Calculated properties

| formula | symmetry | system | theory | remark | result |
|---|---|---|---|---|---|
| CH5N3 | P212121 | - | r2SCAN+rVV10 | - | distance to the next valence band 0.00 eV |
| Cu2USi2 | I4/mmm, #139 | (100) slab, 5.8 Å film | r2SCAN | doubtful | work function 4.05 eV |
| LiNa3At4 | Cmmm, #65 | - | r2SCAN+rVV10 | - | energy above hull 7 meV/atom; density 5.57 g/cm³; formation energy with spin-orbit coupling -1.110 eV/atom |
| AlV3 | P2_1/m, #11 | - | r2SCAN | - | electrons per atom (filled shells, V 3d) 4.0; band centre from the Fermi level (filled shells, V 3d) -1.59 eV; electrons per atom (filled shells, Al 3p) 2.6; band centre from the Fermi level (filled shells, Al 3p) -3.11 eV |